r2SCAN meta-GGA run on Sr₂Ru₂Ga₂C in C2/m, No. 12 finished: Ru–C nearest-neighbor distance = 1.85 Å, Ru–Ga nearest-neighbor distance = 2.47 Å, Sr–C nearest-neighbor distance = 2.90 Å